r2SCAN+D3(BJ) predicts that CS$_{2}$ (space group Cmce, orthorhombic) has a conventional cell volume (Z = 4) of 308.8 Å³.
rVV10 gives r-BN (space group R3m) a volume of the unit cell (hexagonal axes) of 54.39 Å³, a number of formula units Z of 3 and a volume per atom of 9.065 Å³.
SCAN+rVV10 gives corundum Ir$_{2}$O$_{3}$ a unit cell volume (hexagonal axes, 30 atoms) of 328.1 Å³.
vdW-DF2 gives CaZn7O8 (space group P3m1) a unit cell volume of 217.9 Å³ and a number of formula units Z of 1.